Calculated properties

At the PBEsol level, TiRhAl2 (space group #123) shows a formation energy of -0.6 eV atom⁻¹.
At the r2SCAN level, K2NaBiBr6 (space group #14) shows an energy gain upon hole self-trapping of 0.72 eV and a self-trapped hole level depth of 2.22 eV.
At the rVV10 level, W2Mo2S5Se3 (space group P3m1) (+1.2% biaxial strain in the (0001) plane) shows a softest optical mode frequency at q = 0 (negative if unstable) of 16.40 cm^-1.
According to AM05, wurtzite cadmium(II) telluride (space group #186) has a formation energy of -0.4 eV atom⁻¹. When CdTe (F-43m) is measured, the formation enthalpy is -92 kJ/mol (298 K).
At the revPBE level, O3-NaRhO2 (space group #166) (-4.5% biaxial strain parallel to (0001)) shows an elastic strain energy of 42.11 meV per atom and a half-trace of the in-plane stress tensor (compression negative) of -13.17 GPa.
At the r2SCAN level, ThPtCd (space group #189) shows a calculated band gap of 0.0 eV.
At the r2SCAN+rVV10 level, (ClOF3)2(Cl2) (space group #2) shows a theoretical density of 2.40 g/cc, a ΔE vs. competing phases of 37 meV per atom and a cohesive energy of 1.86 eV atom⁻¹.
According to r2SCAN+rVV10, Cs2Ag3TlP2 (space group #160) has a theoretical density of 6.29 g/cc and a cohesive energy of 2.81 eV atom⁻¹.